First-principles data

According to LDA, intermetallic CaCuSn (P4/nmm) has a cell volume V (Z = 2) of 130.7 Å³ and a volume per atom of 21.79 Å³. At the r2SCAN level, Hf2V4Cu3C3 (C2/c) shows a unit-cell volume (Z = 4) of 586.1 Å³.